First-principles data

compound  symmetry  system  functional  remark  result
In2GaAlP4  Pm  -  HSE06  -  cell length a 6.958 Å; cell parameter along the b axis 4.019 Å; cell length c 6.977 Å; D_calc 4.063 g/cm³; mean nearest-neighbour distance 2.412 Å; interaxial angle β in the conventional cell 109.4 degrees
hexagonal La3PdPt2Sn3  P-62m  -  r2SCAN  -  spectral reflectance R(λ) at 450 nm 45 %; spectral reflectance R(λ) at 550 nm 50 %; spectral reflectance R(λ) at 633 nm 56 %; spectral reflectance R(λ) at 650 nm 58 %
orthorhombic Ba4Cu2Sc2O9  Fmmm  -  r2SCAN  -  largest atomic magnetic moment 0.23 μ_B; magnetic polarization J 0.00 T; ferromagnetic stabilization energy relative to the lowest competing magnetic order -4 meV per magnetic atom
Li2Se2  P63/mmc  (0001) surface  r2SCAN  -  specific surface energy 0.35 J/m²
BaMg2Se3  Immm  holes  r2SCAN with spin–orbit coupling  -  absolute Seebeck coefficient S(T = 300 K) at doping level N = 1e+18 cm⁻³ 410 μV K⁻¹; absolute Seebeck coefficient S(T = 300 K) at doping level N = 1e+19 cm⁻³ 220 μV K⁻¹; absolute Seebeck coefficient S(T = 300 K) at doping level N = 1e+20 cm⁻³ 77 μV K⁻¹; absolute Seebeck coefficient S(T = 300 K) at doping level N = 1e+21 cm⁻³ 71 μV K⁻¹
CaMg(TeO3)2  C2/c  -  r2SCAN  -  energy above the convex hull 95 meV atom⁻¹; cohesive energy E_c 4.47 eV/atom; D_calc 4.17 g/cm³; SOC-corrected formation energy -1.917 eV/atom
Pd6AlBi  P4/mmm  -  r2SCAN  -  V_zz at the Al nucleus -0.19 ×10²¹ V/m²; η_Q(Al) 0.00; Al quadrupolar coupling magnitude 0.681 MHz; highest nuclear quadrupole resonance frequency of aluminum 0.204 MHz; V_zz at the Bi nucleus 9.17 ×10²¹ V/m²; η_Q(Bi) 0.00
monoclinic Ca2ZnPN  P2_1/m  mobile holes (h⁺)  r2SCAN with spin–orbit coupling  -  absolute Seebeck coefficient S(T = 900 K) at doping level N = 1e+18 cm⁻³ 589 μV K⁻¹; absolute Seebeck coefficient S(T = 900 K) at doping level N = 1e+19 cm⁻³ 401 μV K⁻¹; absolute Seebeck coefficient S(T = 900 K) at doping level N = 1e+20 cm⁻³ 213 μV K⁻¹; absolute Seebeck coefficient S(T = 900 K) at doping level N = 1e+21 cm⁻³ 62 μV K⁻¹
cuspidine-type Gd4Ga2O9  -  300 K  r2SCAN  -  κ_L 2.6 W/m·K; lattice thermal conductivity κ_l in the absence of isotopic disorder 2.6 W/m·K; κ_lat (grain size 100 nm) 1.7 W/m·K; thermal diffusivity due to phonons 1.1 mm²/s; C_V/V 2.30 MJ/(m³ K); heat-capacity-weighted relative anharmonic linewidth (% of phonon frequency) 3.3
KAg2PSe4  I222  -  SevenNet-l3i5 (machine-learned potential)  -  ΔE_f -0.40 eV/atom
rhombohedral BaTiO3  -  barium interstitial (Ba(i))  HSE06  -  (+2/+1) level relative to the valence band maximum 3.39 eV; (+2/+1) level's depth below the conduction band minimum 0.81 eV
triclinic C10H18O10Sr  P-1  -  r2SCAN+rVV10  -  number of 1s electrons per hydrogen atom in filled states 0.6; band center ε_1s − E_VBM of occupied H states -5.03 eV; number of 2p electrons per carbon atom in filled states 2.5; band center ε_2p − E_VBM of occupied C states -4.57 eV; number of 2p electrons per oxygen atom in filled states 4.8; band center ε_2p − E_VBM of occupied O states -3.28 eV
Pt3Ti/a-ZrO2 interface  -  -  r2SCAN with HSE06 band edges  a learned potential made the glass; doubtful  p-type Schottky barrier height 3.249 eV
monoclinic Bi2(SO4)3  C2/c  conduction electrons  HSE06 with spin–orbit coupling  The electrons are so heavy that they may hop rather than move in bands, which the calculation assumes  (S²σ/τ)_max at room temperature 5.6 ×10¹⁰ W/(m K² s); (S²σ/τ)_max at T = 600 K 8.6 ×10¹⁰ W/(m K² s); (S²σ/τ)_max at T = 900 K 10 ×10¹⁰ W/(m K² s)
trigonal LaGaTeO6  P-31c  -  HSE06  -  high-frequency dielectric constant ε_∞ 3.49; optical index n 1.87; birefringence 0.047; sub-bandgap reflectance 0.092; electronic dipole polarizability 13.1 Å³ per formula unit
trigonal Sc2TlB3  P-3m1  (0001) surface  r2SCAN  -  electron work function 4.44 eV
Na2FeCl2F4  C2/m  -  HSE06  -  calculated band gap E_g 2.41 eV
Al2CO  R-3m  -  PBEsol  -  ΔE_f -1.29 eV/atom
NiCrTeO6  P-31c  -  r2SCAN+U  -  P(E_F) -100 %
triclinic C34H20CaO8  P-1  -  r2SCAN+rVV10  -  mean Bader atomic volume of calcium 11.9 Å^3; mean Bader atomic volume of hydrogen 6.1 Å^3; mean Bader atomic volume of carbon 10.2 Å^3; mean Bader atomic volume of oxygen 17.4 Å^3
tetragonal CoTiNi2N  P4/mmm  -  MACE-MPA-0 (machine-learned potential)  -  bulk modulus 177 GPa
hexagonal ordered Hf0.25Ti0.75  P6_3/mmc  (30-31) surface  PBEsol  -  electron work function 3.95 eV
a-(ZrO2)0.57(BaO)0.33(TiO2)0.1  -  -  r2SCAN+rVV10  a learned potential made the glass  amorphous limit of thermal conductivity (Cahill–Pohl) at room temperature 0.78 W/m·K; high-temperature amorphous limit of thermal conductivity (Cahill–Pohl) 0.85 W/m·K; longitudinal acoustic (LA) sound velocity v_LA 4.72 km s⁻¹; v_T 2.44 km s⁻¹
cubic La6Ni6P17  I-43m  -  r2SCAN  -  dω/dP of the highest-frequency phonon 4.2 cm-1/GPa; −∂ln ν/∂ln V for the topmost phonon mode 1.05; lowest mode Grüneisen constant from 50 cm-1 upwards 0.4; modulus of volume elasticity 106 GPa